Calculated properties

Calculations on O6SnSr2Ti in P4/mmm with r2SCAN yield a unit cell volume (Z = 1) of 126.7 Å³. With r2SCAN, we obtain for RbCsZnO2 in I4mm a unit cell volume of 250.4 Å³, a number of atoms in the cell of 10 and a volume per atom of 25.04 Å³. With LDA, we obtain for CdO2Sn in P4mm a unit cell volume of 64.43 Å³ and a number of atoms in the cell of 4. With PBE+U, we obtain for Ag2NiMn3O8 in P63mc a conventional cell volume of 324.2 Å³ and a number of formula units Z of 2. With r2SCAN, we obtain for Ba2Cu6P5 in I4/mmm a unit cell volume of 467.5 Å³ and a number of formula units Z of 2. Calculations on AsBr3Cl2Mg4 in P-62m with PET-OMAD-S+D3(BJ) (machine-learned potential) yield a cell volume of 252.1 Å³, a number of formula units Z of 1 and a volume per atom of 25.21 Å³. With r2SCAN+SOC, we obtain for CuIr2Zn4 in Cmmm a unit cell volume of 202.9 Å³ and a number of formula units Z of 2. Calculations on chalcopyrite GeMgSb2 with r2SCAN+rVV10 yield a unit-cell volume of 496.6 Å³, a number of atoms in the cell of 16 and a volume per atom of 31.04 Å³.